VIn2F6 (space group P2_1/c) | DFT-r2SCAN | net magnetic moment μ: 0.00 μ_B/atom
NpIn2Ca3N6 (space group C2/m) | DFT-r2SCAN | net magnetic moment μ: 0.00 μ_B/atom
AuPd3Mn (space group C2/c) | DFT-r2SCAN | net magnetic moment μ: 0.00 μ_B/atom
VNb2Ba3O9 (space group P-3m1) | r2SCAN+U | net magnetic moment μ: 0.00 μ_B/atom
Pa3LiK2S8 (space group Cm) | r2SCAN+rVV10 | net magnetic moment μ: 0.14 μ_B/atom
Al2Ir2NiCrV2 (space group P-4m2) | DFT-r2SCAN | net magnetic moment μ: 0.13 μ_B/atom
TcAgKCl6 (space group P-31c) | r2SCAN+rVV10 | net magnetic moment μ: 0.00 μ_B/atom
Ta3PdS6 (space group P6_3/mcm) | DFT-r2SCAN | net magnetic moment μ: 0.08 μ_B/atom
Ti2MoCrB8 (space group R3m) | DFT-r2SCAN | net magnetic moment μ: 0.00 μ_B/atom
Hg2AuRh3Y2 (space group Pm) | r2SCAN+rVV10 | net magnetic moment μ: 0.00 μ_B/atom
C14 Fe2Zr (space group P6_3/mmc) | DFT-r2SCAN | net magnetic moment μ: 1.22 μ_B/atom [experimental value: Fe2Zr (C15, Fd-3m): saturation moment per atom 1.07 μB (4.2 K)]
In2La3 (space group P4/mbm) | DFT-r2SCAN | net magnetic moment μ: 0.00 μ_B/atom
GeCu2O4 (space group C2/c), (110) plane strained biaxially by -1.5% | DFT-HSE06 | net magnetic moment μ: 0.00 μ_B/atom
IrO3 (space group R-3c) | DFT-r2SCAN | net magnetic moment μ: 0.00 μ_B/atom
CaNi2O5 (space group Pmmn) | r2SCAN+U | net magnetic moment μ: 0.00 μ_B/atom
CsNaMnS3 (space group Cmcm) | r2SCAN+rVV10 | net magnetic moment μ: 0.50 μ_B/atom